Calculated properties

| crystal | symmetry | case | functional | Sb isomer shift relative to InSb [mm/s] | Mössbauer quadrupole coupling of antimony [mm/s] | zz component of the Sb electric-field-gradient tensor in its principal axis system [×10²¹ V/m²] | EFG asymmetry (Sb) |
|---|---|---|---|---|---|---|---|
| Ta6Mo5Sb | Immm | 121Sb Mössbauer spectrum | r2SCAN | 2.95 | -1.94 | 4.42 | 0.59 |
| Ni2 Sb1 Sn2 | P2₁/m, no. 11 | 121Sb Mössbauer spectrum | r2SCAN | -0.70 | 3.44 | -7.84 | 0.39 |
| Mg5 Rh6 Sb1 | Immm, no. 71 | 121Sb Mössbauer spectrum | r2SCAN | 3.51 | 0.95 | -2.16 | 0.27 |
| Pd5 Pt6 Sb1 | Immm, no. 71 | 121Sb Mössbauer spectrum | r2SCAN | 2.15 | 1.04 | -2.36 | 0.13 |
| Sb1 Sc2 Se1 | P6̄m2, no. 187 | 121Sb Mössbauer spectrum | r2SCAN | 1.52 | -0.38 | 0.87 | 0.00 |
| LaRh5Sb2 | Immm | 121Sb Mössbauer spectrum | r2SCAN | 2.32 | -5.31 | 12.1 | 0.27 |
| La1 O6 Pd1 Sb1 | P312, no. 149 | 121Sb Mössbauer spectrum | r2SCAN | 7.36 | -2.10 | 4.80 | 0.00 |